crystal & symmetry & system & method & remark & result & lab value \\
\hline
BiAsOS$_2$ & Ima2, No. 46 & - & PBEsol & - & cell volume per atom 19.0 A^3/atom & - \\
Hf3TiIn & Imm2 & +2% uniaxial strain along [100] & MACE-MPA-0 (machine-learned potential) & without LO-TO splitting & ω$_{max}$(Γ) 166 cm-1 & - \\
ceria (CeO$_2$) & Fm$\bar{3}$m, No. 225 & zinc interstitial & HSE06 & further charges may be stable & zero-phonon line for hole capture in charge state +1 3.00 eV; d$_{FC}$ (hole capture, initial charge state +1) 0.66 eV; average phonon energy ⟨ħω⟩ for hole trapping at a defect of charge +1 66 meV; lower bound to the Huang-Rhys S factor for hole capture at a centre in charge state +1 10.0; crossing-point barrier for nonradiative multiphonon hole capture by the center in charge state +1 2.08 eV; vertical emission energy for radiative hole capture by the +1 state 2.34 eV & - \\
K4V2O5Se2 & C2/m & - & r2SCAN & - & E$_{hull}$ 12 meV/atom; cohesion energy 4.57 eV per atom; calculated density 2.88 g/cm^3 & - \\
Ir$_3$Co$_4$Pt & P4mm, No. 99 & - & MACE-MPA-0 (machine-learned potential) & - & lowest optical-branch frequency at the BZ center (negative for an imaginary mode) 57.65 cm-1 & - \\
K$_2$TlNbO$_4$ & I$\bar{4}$2m, No. 121 & - & PBEsol & doubtful & conduction-band effective mass 1.08 m₀ & - \\
K$_2$CdGeTe$_4$ & I$\bar{4}$2m, No. 121 & - & r²SCAN+rVV10 & - & conduction-band effective mass 0.33 m₀ & - \\
MoO$_2$(010) (P2$_1$/c) on Al$_2$O$_3$(0001) (R$\bar{3}$c) & - & - & r²SCAN+rVV10 & this method failed a lab check: work of separation & work of separation W$_{sep}$ 0.683 J/m² & - \\
sinoite (disilicon dinitride oxide) & - & (100) plane strained biaxially by +0.8% & r2SCAN & - & lowest optical-branch frequency at the BZ center (negative for an imaginary mode) 174.0 cm-1; orientation-averaged phonon thermal conductivity at 300 K 90.16 W/m·K; directionally averaged lattice thermal conductivity at 300 K without isotope scattering 91.71 W/m·K & - \\
Li2CaMo6Se8 & P-1 & (001) surface & r2SCAN & - & surface energy σ 0.36 J/m² & - \\
V2CuAl & P4/mmm & - & HISS & - & lowest optical-branch frequency at the BZ center (negative for an imaginary mode) 198.9 cm-1 & - \\
MnSb$_2$S$_4$ & C2/m, No. 12 & - & r²SCAN+rVV10 & - & E$_{hull}$ 13 meV/atom; cohesion energy 3.58 eV per atom; calculated density 4.00 g/cm^3; formation energy per atom including spin-orbit coupling -0.523 eV per atom & MnSb2S4 (Pnma): density = 4.512 g/cm³ (single crystal, 295 K, X-ray density, single-crystal X-ray diffraction) \\